First-principles data

At the PET-MAD-S 1.6 (machine-learned potential) level, GaAl2Sb3 (space group Imm2) shows a unit cell volume (Z = 2) of 352.2 Å³.

At the PBEsol+U level, LaGaAl3 (space group Fmm2) shows a unit cell volume of 405.3 Å³, a number of atoms in the cell of 20 and a volume per atom of 20.26 Å³.

According to r2SCAN meta-GGA, AuBiSb (space group C2) has a unit cell volume of 350.0 Å³ and a number of formula units Z of 4.

According to HSE06 hybrid DFT, Hg2SiGePAs3 (space group P1) has a unit cell volume (8 atoms) of 190.7 Å³.

At the r2SCAN meta-GGA level, Sc2Cr4Cu3C3 (space group C2/c) shows a unit cell volume (Z = 4) of 574.1 Å³.

According to r2SCAN meta-GGA, KNa2NiO2 (space group P21/c) has a unit cell volume of 394.3 Å³, a number of atoms in the cell of 24 and a volume per atom of 16.43 Å³.

According to r2SCAN meta-GGA, TiCoNiBe3 (space group P-6m2) has a unit cell volume (Z = 1) of 61.50 Å³.

At the r2SCAN meta-GGA level, BPO4 (space group P2/c) shows a unit cell volume (36 atoms) of 350.6 Å³.

According to r²SCAN+D3(BJ), RaSrPd2O6 (space group P3m1) has a unit cell volume (Z = 1) of 148.0 Å³ and a volume per atom of 14.80 Å³.

At the r2SCAN meta-GGA level, YTa2O5N (space group P21) shows a unit cell volume of 882.7 Å³, a number of atoms in the cell of 72 and a volume per atom of 12.26 Å³.

At the r²SCAN+rVV10 level, C3H8CuN2O4 (space group P21/c) shows a unit cell volume of 608.4 Å³ and a number of atoms in the cell of 72.

According to DFT (PBE), HfPdGa (space group P-6m2) has a unit cell volume of 51.96 Å³ and a number of formula units Z of 1.

At the MACE-MPA-0 (machine-learned potential) level, Pb4Te3Se (space group Pm-3m) shows a unit cell volume (8 atoms) of 274.1 Å³ and a volume per atom of 34.26 Å³.

At the HSE06 hybrid DFT level, Al4C2SeS (space group P3m1) shows a unit cell volume of 137.6 Å³ and a number of formula units Z of 1.

According to r²SCAN+rVV10, Rb2BeVS4 (space group Fddd) has a unit cell volume of 1653 Å³ and a number of atoms in the cell of 64.

At the r2SCAN meta-GGA level, SrGa4O7 (space group C2/c) shows a unit cell volume (Z = 4) of 683.1 Å³ and a volume per atom of 14.23 Å³.